Simulation summary

Within r2SCAN, Ge1 S4 Se4 V4 (F-43m) is found to have a magnetic moment per formula unit of 7.2 μB.
Ga1 O6 Ti3 (R3) was studied in PBEsol (remark: doubtful: two programs disagree under PBEsol; another spin order may be lower), where its magnetic moment equals 2.49 μB/formula unit.